Calculated properties

## C3TiZr2 (No. 139)
PBEsol+DMFT results
Sommerfeld constant: 1.686 mJ/(mol K²)

## ScZrRu2 (I4/mmm)
PBEsol+DMFT results
Sommerfeld constant: 4.160 mJ/(mol K²)

## amorphous 41.4HfO2–40.2TiO2–18.3Sc2O3 (mol%)
r2SCAN+rVV10 results
remark: a learned potential made the glass
vibrational entropy at 300 K: 2.21 k_B per atom
zero-point vibrational energy: 70.9 meV atom⁻¹

## KN5 (No. 62)
r2SCAN results
vib. entropy (50 K): 21.0 J/(mol K)
vib. entropy (100 K): 56.4 J/(mol K)
vib. entropy (200 K): 103.2 J/(mol K)
vib. entropy (298 K): 135.0 J/(mol K)
vib. entropy (600 K): 207.0 J/(mol K)
vib. entropy (1000 K): 272.4 J/(mol K)

## CrGeTe3 (No. 148)
r2SCAN+rVV10 results
vib. entropy (50 K): 29.5 J/(mol K)
vib. entropy (100 K): 77.0 J/(mol K)
vib. entropy (200 K): 147.5 J/(mol K)
vib. entropy (298 K): 194.0 J/(mol K)
vib. entropy (600 K): 279.0 J/(mol K)
vib. entropy (1000 K): 342.0 J/(mol K)

## La2PdZn2 (C2/m)
r2SCAN results
distance to the convex hull: 34 meV atom⁻¹
E_coh per atom: 3.53 eV per atom
DOS at EF: 0.68 per eV per atom
band value of the electronic specific heat coefficient: 8.00 mJ/(mol K²)
density ρ: 7.19 g/cm³

## Fe4Ge2Hf (No. 136)
PBEsol+DMFT results
Sommerfeld constant: 100.24 mJ/(mol K²)

## BiInSe3 (No. 160)
r2SCAN+rVV10 results
vib. entropy (50 K): 39.5 J/(mol K)
vib. entropy (100 K): 95.5 J/(mol K)
vib. entropy (200 K): 171.0 J/(mol K)
vib. entropy (298 K): 219.0 J/(mol K)
vib. entropy (600 K): 304.5 J/(mol K)
vib. entropy (1000 K): 368.0 J/(mol K)

## Cu2O4Y (No. 15)
r2SCAN results
vib. entropy (50 K): 5.6 J/(mol K)
vib. entropy (100 K): 27.3 J/(mol K)
vib. entropy (200 K): 81.2 J/(mol K)
vib. entropy (298 K): 129.5 J/(mol K)
vib. entropy (600 K): 235.2 J/(mol K)
vib. entropy (1000 K): 320.6 J/(mol K)

## filled β-Mn-type Mo3NPd2
r2SCAN results
CV at 50 K: 27.0 J/(mol K)
CV at 100 K: 76.2 J/(mol K)
CV at 200 K: 117.6 J/(mol K)
CV at 298 K: 132.6 J/(mol K)
CV at 600 K: 144.6 J/(mol K)
CV at 1000 K: 147.6 J/(mol K)

## As2LaNiPd (No. 119), (110) in-plane biaxial strain of +1.5%
PBEsol+DMFT results
Sommerfeld constant: 5.040 mJ/(mol K²)

## Ge2LaMgRu2 (No. 99)
r2SCAN results
distance to the convex hull: 47 meV atom⁻¹
E_coh per atom: 4.91 eV per atom
DOS at EF: 0.38 per eV per atom
band value of the electronic specific heat coefficient: 5.34 mJ/(mol K²)
density ρ: 7.08 g/cm³

## CuSe4W (No. 13)
PBEsol+DMFT results
Sommerfeld constant: 7.638 mJ/(mol K²)

## AsCaClEu (No. 160)
r2SCAN+rVV10 results
distance to the convex hull: 30 meV atom⁻¹
E_coh per atom: 4.20 eV per atom
DOS at EF: 0.16 per eV per atom
band value of the electronic specific heat coefficient: 1.52 mJ/(mol K²)
density ρ: 4.64 g/cm³

## Nd4Se3Zn (No. 139), element: Zn
r2SCAN, harmonic, at constant volume results
harmonic heat capacity at 298 K by r2SCAN: 192.8 J/(mol K)

## Au2InLa3Mg3 (No. 189)
r2SCAN results
distance to the convex hull: 39 meV atom⁻¹
E_coh per atom: 3.52 eV per atom
DOS at EF: 0.81 per eV per atom
band value of the electronic specific heat coefficient: 17.10 mJ/(mol K²)
density ρ: 7.05 g/cm³
spin-orbit-corrected formation energy per atom: -0.633 eV per atom

## Co2NiCu4 (P1)
PBEsol+DMFT results
Sommerfeld constant: 136.29 mJ/(mol K²)

## SSeY2 (No. 166)
r2SCAN results
distance to the convex hull: 0.0 meV atom⁻¹
E_coh per atom: 5.58 eV per atom
DOS at EF: 0.33 per eV per atom
band value of the electronic specific heat coefficient: 3.12 mJ/(mol K²)
density ρ: 5.31 g/cm³

## V2In (I4/mmm)
PBEsol+DMFT results
Sommerfeld constant: 6.837 mJ/(mol K²)

## CrCuMn2O6 (No. 1)
r2SCAN+U results
CV at 50 K: 14 J/(mol K)
CV at 100 K: 58 J/(mol K)
CV at 200 K: 141 J/(mol K)
CV at 298 K: 187 J/(mol K)
CV at 600 K: 231 J/(mol K)
CV at 1000 K: 242 J/(mol K)

## CuGa5PtSr (No. 44)
r2SCAN results
distance to the convex hull: 48 meV atom⁻¹
E_coh per atom: 3.68 eV per atom
DOS at EF: 0.28 per eV per atom
band value of the electronic specific heat coefficient: 5.28 mJ/(mol K²)
density ρ: 7.87 g/cm³
spin-orbit-corrected formation energy per atom: -0.483 eV per atom

## P3Sn4 (No. 166)
r2SCAN results
CV at 50 K: 66.5 J/(mol K)
CV at 100 K: 120.4 J/(mol K)
CV at 200 K: 156.8 J/(mol K)
CV at 298 K: 165.9 J/(mol K)
CV at 600 K: 172.2 J/(mol K)
CV at 1000 K: 173.6 J/(mol K)

## GePd8 (No. 139)
r2SCAN results
distance to the convex hull: 42 meV atom⁻¹
E_coh per atom: 4.24 eV per atom
DOS at EF: 1.16 per eV per atom
band value of the electronic specific heat coefficient: 24.66 mJ/(mol K²)
density ρ: 11.51 g/cm³

## Au6GaPd (No. 139)
PBEsol+DMFT results
Sommerfeld constant: 5.352 mJ/(mol K²)